| Formula | Symmetry | Method | Free-carrier plasma frequency [eV] | Fermi-surface rms average of vF [×10⁵ m/s] | Interconnect figure of merit ρλ [×10⁻¹⁶ Ω m²] | Minimum unscreened plasma frequency [eV] | Maximum Drude plasma frequency [eV] | Resistivity × MFP along the best axis [×10⁻¹⁶ Ω m²] |
|---|---|---|---|---|---|---|---|---|
| ScNi₅As | P4/mmm, No. 123 | r²SCAN | 2.65 | 3.66 | 31.1 | 2.47 | 2.98 | 25.6 |
| Y₂Ag₅Zn₅ | Pmmm, No. 47 | r²SCAN | 5.13 | 6.27 | 12.9 | 4.70 | 5.89 | 10.5 |
| Ca₄ZnIn₃ | P4/mmm, No. 123 | r²SCAN | 5.50 | 8.26 | 14.3 | 4.65 | 5.87 | 12.7 |
| BaAuGa2Ge | I4mm | r²SCAN | 4.58 | 7.43 | 18.5 | 3.26 | 5.11 | 14.7 |
| Cs₃Ce₃SnS₈ | R-3m, No. 166 | r2SCAN+rVV10 | 1.18 | 1.23 | 126 | 0.22 | 1.43 | 85.1 |
| Hf3Ni2Si4 | C2/m | r²SCAN | 2.76 | 3.69 | 25.7 | 2.47 | 3.19 | 19.8 |
| ScHf₃Ga₁₂ | P4mm, No. 99 | r²SCAN | 4.75 | 8.45 | 19.6 | 3.63 | 5.22 | 16.2 |
| Sr₆AgGa | I4/mmm, No. 139 | r²SCAN | 1.73 | 3.08 | 56.7 | 0.79 | 2.05 | 42.2 |